Computed values

Crystal, Symmetry, Functional, Result
Ca4Ni4Pb, "C2/m, no. 12", r²SCAN, unit cell volume (Z = 2) 388.5 Å³
LiBeSb, "F-43m, no. 216", r²SCAN, unit cell volume 203.5 Å³; number of formula units Z 4; volume per atom 16.96 Å³
Ag2HgGeS3Te, "Cm, no. 8", r²SCAN, unit cell volume 399.6 Å³; number of formula units Z 2
tetragonal scheelite bismuth orthovanadate, -, r2SCAN+rVV10, unit cell volume 301.6 Å³; number of atoms in the cell 24; volume per atom 12.57 Å³
NbIr4Al, "F-43m, no. 216", PET-OMat-S (machine-learned potential), unit cell volume 389.3 Å³; number of atoms in the cell 24
CdPbGePAs, "P1, no. 1", r²SCAN, unit cell volume (Z = 1) 125.2 Å³; volume per atom 25.04 Å³
CsSc5S8, "C2/m, no. 12", MACE-MPA-0 (machine-learned potential), unit cell volume (28 atoms) 655.1 Å³
CsK, Pm-3m, LAK, unit cell volume 187.4 Å³; number of formula units Z 1
Zr3BrCl7, P3m1, r2SCAN+rVV10, unit cell volume 277.3 Å³; number of formula units Z 1
lithium iron(III) oxide, "Immm, no. 71", r2SCAN+U, unit cell volume (Z = 4) 215.0 Å³
Cs2Mg5Ga3, "I4/mmm, no. 139", r²SCAN, unit cell volume (Z = 2) 585.6 Å³; volume per atom 29.28 Å³
Zr2Ti3N5, "I4/mmm, no. 139", PET-MAD-S 1.6 (machine-learned potential), unit cell volume 214.7 Å³; number of formula units Z 2